Simulation summary

- Tl5Pd2F13 [I4/mmm]: r²SCAN magnetic moment 0.00 μB per atom
- RhNiNd2C4 [No. 25]: r²SCAN (remark: 4f moments left out) magnetic moment 0.00 μB per atom
- Hg2SiSBr3 [P-1]: r²SCAN+rVV10 magnetic moment 0.00 μB per atom
- Ag2SrGeS4 [I222]: r²SCAN magnetic moment 0.00 μB per atom
- Si2N2IBr [No. 5]: r²SCAN+rVV10 magnetic moment 0.00 μB per atom
- W10C9 [No. 166]: r²SCAN magnetic moment 0.00 μB per atom
- NbSrLiS4 [No. 82]: GGA-PBE magnetic moment 0.00 μB per atom
- Hg2RbAsBr2 [No. 115]: r²SCAN+rVV10 magnetic moment 0.00 μB per atom
- SnSi2O5 [C2/c]: r²SCAN magnetic moment 0.00 μB per atom
- ThGe2N4 [No. 82]: r²SCAN magnetic moment 0.00 μB per atom
- LuLaGe [No. 129]: r²SCAN+rVV10 (remark: the magnetic order is undecided) magnetic moment 0.50 μB per atom
- TlNaSe2 [No. 140]: HSE06+D3 magnetic moment 0.00 μB per atom
- EuO2H2I [No. 11]: r²SCAN+rVV10 (remark: the magnetic order is undecided) magnetic moment 1.03 μB per atom
- BaS (barium sulfide) [No. 63]: r²SCAN+rVV10 magnetic moment 0.00 μB per atom
- Al3ZnLa4 [No. 38]: r²SCAN magnetic moment 0.00 μB per atom
- NaAlC2O6 [No. 167]: r²SCAN magnetic moment 0.00 μB per atom